tetragonal AgSrPoF (No. 129) by r2SCAN meta-GGA → Ag 4d electron count per atom (filled states) 9.9, occupied Ag 4d band center relative to the valence band maximum -4.11 eV, Po 6p electron count per atom (filled states) 5.1, occupied Po 6p band center relative to the valence band maximum -2.22 eV, F 2p electron count per atom (filled states) 5.8, occupied F 2p band center relative to the valence band maximum -6.21 eV
monoclinic Co$_{2}$Sc$_{2}$Ge (No. 15) by r2SCAN meta-GGA → Ge 4p electron count per atom (filled states) 3.3, E$_{F}$-referenced center of mass of the occupied Ge 4p partial DOS -3.44 eV
monoclinic RbTeSe (No. 5) by r2SCAN+rVV10 → Rb 4p electron count per atom (filled states) 6.0, occupied Rb 4p band center relative to the valence band maximum -11.06 eV, Te 5s electron count per atom (filled states) 1.9, occupied Te 5s band center relative to the valence band maximum -11.04 eV, Te 5p electron count per atom (filled states) 4.1, occupied Te 5p band center relative to the valence band maximum -2.71 eV
orthorhombic V$_{4}$Gd$_{3}$LaO$_{16}$ (No. 21) by r2SCAN meta-GGA → Gd 4f electron count per atom (filled states) 7.1, occupied Gd 4f band center relative to the valence band maximum -1.98 eV, V 3d electron count per atom (filled states) 2.9, occupied V 3d band center relative to the valence band maximum -2.90 eV, O 2p electron count per atom (filled states) 4.8, occupied O 2p band center relative to the valence band maximum -1.84 eV
orthorhombic AuBaGe$_{2}$ (No. 63) by r2SCAN meta-GGA → Ge 4p electron count per atom (filled states) 3.2, E$_{F}$-referenced center of mass of the occupied Ge 4p partial DOS -2.90 eV
LaYAuGa (F-43m) by r2SCAN meta-GGA → La 5d electron count per atom (filled states) 2.3, E$_{F}$-referenced center of mass of the occupied La 5d partial DOS -2.51 eV, La 4f electron count per atom (filled states) 0.2, E$_{F}$-referenced center of mass of the occupied La 4f partial DOS -1.70 eV, Y 4d electron count per atom (filled states) 1.8, E$_{F}$-referenced center of mass of the occupied Y 4d partial DOS -2.36 eV
rhombohedral BiCr$_{3}$B$_{4}$O$_{12}$ (No. 155) by r2SCAN+U → Bi 6s electron count per atom (filled states) 1.9, occupied Bi 6s band center relative to the valence band maximum -8.88 eV, Bi 6p electron count per atom (filled states) 1.2, occupied Bi 6p band center relative to the valence band maximum -4.85 eV, Cr 3d electron count per atom (filled states) 4.0, occupied Cr 3d band center relative to the valence band maximum -2.43 eV
triclinic C$_{9}$H$_{5}$N$_{3}$S (No. 2) by r2SCAN+rVV10 → C 2p electron count per atom (filled states) 2.7, occupied C 2p band center relative to the valence band maximum -4.94 eV, H 1s electron count per atom (filled states) 0.7, occupied H 1s band center relative to the valence band maximum -5.93 eV, N 2p electron count per atom (filled states) 3.3, occupied N 2p band center relative to the valence band maximum -3.61 eV
monoclinic AlLa$_{2}$Ge$_{2}$ (No. 12) by r2SCAN meta-GGA → La 5d electron count per atom (filled states) 2.1, E$_{F}$-referenced center of mass of the occupied La 5d partial DOS -1.98 eV, La 4f electron count per atom (filled states) 0.1, E$_{F}$-referenced center of mass of the occupied La 4f partial DOS -1.51 eV, Al 3p electron count per atom (filled states) 2.0, E$_{F}$-referenced center of mass of the occupied Al 3p partial DOS -3.18 eV
SrZn₂GeSi (I4mm) by r2SCAN meta-GGA → Zn 3d electron count per atom (filled states) 10, E$_{F}$-referenced center of mass of the occupied Zn 3d partial DOS -8.01 eV, Ge 4s electron count per atom (filled states) 1.6, E$_{F}$-referenced center of mass of the occupied Ge 4s partial DOS -9.22 eV, Ge 4p electron count per atom (filled states) 3.9, E$_{F}$-referenced center of mass of the occupied Ge 4p partial DOS -3.30 eV
hexagonal Sn$_{2}$PtSc$_{6}$ (No. 189) by r2SCAN meta-GGA → Sn 5p electron count per atom (filled states) 3.4, E$_{F}$-referenced center of mass of the occupied Sn 5p partial DOS -2.39 eV
tetragonal Mg$_{4}$CaGe$_{3}$ (No. 123) by r2SCAN meta-GGA → Ge 4s electron count per atom (filled states) 1.6, E$_{F}$-referenced center of mass of the occupied Ge 4s partial DOS -8.95 eV, Ge 4p electron count per atom (filled states) 4.3, E$_{F}$-referenced center of mass of the occupied Ge 4p partial DOS -2.73 eV